Computed values

Calculations on Sn_Ta in monoclinic LaTaO4 (1 out of 4) with r2SCAN+D3(BJ) (remark: doubtful: it includes the strain energy of another functional's geometry) yield a substitution energy of 7.14 eV. Calculations on Ag_Cu (site 1 of 2) in RhCu3 in I4/mmm (1 out of 24) with HSE06 hybrid DFT yield a substitution energy of 0.49 eV. Calculations on Mn_Cu in Ni2CuIn2 in P-3m1 (1 out of 6) with HSE06 hybrid DFT yield a substitution energy of -0.63 eV. With r2SCAN+rVV10, we obtain for Al_Co in Nb2CoSi2 in C2/m (1 out of 6) a substitution energy of 1.20 eV. With DFT-LDA, we obtain for P_Si (next to 2 Ge and 2 Si) in Si2GeSn in I2_12_12_1 (1 out of 16) (remark: doubtful: it includes the strain energy of another functional's geometry) a substitution energy of 0.30 eV. With MS-PBEl, we obtain for Te substituting for Se (next to 3 Ba and 3 La) in BaLa2Se3 in P-3m1 (1 in 12) (remark: doubtful: it includes the strain energy of another functional's geometry) a substitution energy of 0.78 eV. With DFT (PBEsol), we obtain for S_Cl in Fr2PtCl6 in Fm-3m (1 out of 24) (remark: doubtful: the cell isn't fully relaxed) a substitution energy of 2.30 eV. Calculations on Hf_Ca in CaTiNbIr2 in I-4m2 (1 out of 5) with DFT (PBEsol) yield a substitution energy of 0.72 eV. With r2SCAN+D4+SOC, we obtain for Al substituting for B in LaBS3 in C2/m (1 in 8) a substitution energy of -1.42 eV. Calculations on Ag substituting for Zn in Pt2ZnGa2 in P-3m1 (1 in 6) with DFT (PBEsol) yield a substitution energy of 1.06 eV. Calculations on Cd_Cu (site 3 of 3) in Cu2C3S3 in P-1 (1 out of 8) with DFT (PBEsol) yield a substitution energy of -0.22 eV. With r2SCAN+SOC, we obtain for Sb substituting for Ti in Ti2Ag in I4/mmm (1 in 18) (remark: doubtful: it includes the strain energy of another functional's geometry) a substitution energy of -0.48 eV. Calculations on Al_Zn (next to 6 Ag and 2 Au) in AuAg5Zn6 in Cmmm (1 out of 18) with HSE06 hybrid DFT yield a substitution energy of -0.13 eV. With r2SCAN meta-GGA, we obtain for Si_P in chalcopyrite ZnSnP2 in I-42d (1 out of 16) a substitution energy of 1.65 eV. Calculations on Re substituting for Ni in NiSi2 in Fm-3m (1 in 8) with DFT (PBEsol) yield a substitution energy of 1.36 eV. With HSE06 hybrid DFT, we obtain for Sn_In (site 3 of 3) in Cu4In3AlSe8 in P1 (1 out of 6) (remark: doubtful) a substitution energy of 1.63 eV. With PET-MAD-S 1.6 (machine-learned potential), we obtain for I_Se in Y8SiSe3S4 in R-3m (1 out of 6) a substitution energy of 2.52 eV. Calculations on Cr_Mn (next to 4 Mn and 4 Sn) in Mn2CoSn in F-43m (1 out of 16) with r2SCAN meta-GGA (remark: doubtful: the run may have ended in a false, metastable or unconverged electronic or spin state) yield a substitution energy of 0.49 eV. Calculations on Pb_In (site 3 of 3) in In4Ga3AlN8 in Cmm2 (1 out of 8) with HSE06 hybrid DFT (remark: doubtful: it includes the strain energy of another functional's geometry) yield a substitution energy of 2.67 eV. Calculations on Sn_Si in TaSi2 in P3_112 (1 out of 18) with r2SCAN meta-GGA yield a substitution energy of 1.76 eV. Calculations on Lu substituting for Sc (5-fold site) in Sc5Te3 in P-31m (1 in 30) with r2SCAN+SOC (remark: doubtful: it includes the strain energy of another functional's geometry) yield a substitution energy of 0.11 eV. With r2SCAN meta-GGA, we obtain for Ge substituting for Ir in fcc Ir in Fm-3m (1 in 27) a substitution energy of 0.68 eV. Calculations on Si_Al in LiZn2AlO4 in I-42m (1 out of 5) with SCAN+rVV10 (remark: doubtful: it includes the strain energy of another functional's geometry) yield a substitution energy of 1.75 eV. Calculations on Sc substituting for In in InAl2BN4 in P-42m (1 in 8) with MACE-MPA-0 (machine-learned potential) yield a substitution energy of -3.08 eV.